* wurtzite zinc selenide: DFT-PBE volume of the unit cell (Z = 2) 95.28 Å³, volume per atom 23.82 Å³
* PbPd2Ce2 (space group P4/mbm): PET-OMat-S (machine-learned potential) cell volume V (10 atoms) 239.2 Å³, volume per atom 23.92 Å³
* InAl2SrLiP4 (space group P-42m): PET-OMat-S (machine-learned potential) conventional cell volume 216.0 Å³, number of atoms in the cell 9
* SnC7 (space group Cm): DFT-PBEsol volume of the conventional unit cell 164.9 Å³, number of formula units Z 2, volume per atom 10.31 Å³
* WV2B6 (space group R-3m): DFT-HSE06 unit cell volume (hexagonal axes, Z = 3) 216.1 Å³, volume per atom 8.004 Å³
* matlockite-type BaFCl: MACE-MPA-0 (machine-learned potential) unit cell volume 146.3 Å³, number of atoms in the cell 6
* NbCuO3Cl (space group P-1): r²SCAN+U volume of the unit cell 174.0 Å³, number of atoms in the cell 12
* InCdSb (space group P63mc): DFT-HSE06 volume of the unit cell 168.2 Å³, number of formula units Z 2, volume per atom 28.03 Å³